orthorhombic MgSc5Cu6 (space group Immm) / PBEsol / unit cell volume (24 atoms) 392.2 Å³ / volume per atom 16.34 Å³
tetragonal Tb2OsAl4Si2 (space group I4/mmm) / r²SCAN / unit cell volume (Z = 2) 341.8 Å³
rhombohedral Mg4HgS2Se3 (space group R3m) / PBEsol / unit-cell volume (hexagonal axes) 756.1 Å³ / number of atoms in the cell 30
orthorhombic CaPb2Br6 (space group Immm) / r²SCAN / unit cell volume 581.2 Å³ / number of atoms in the cell 18 / volume per atom 32.29 Å³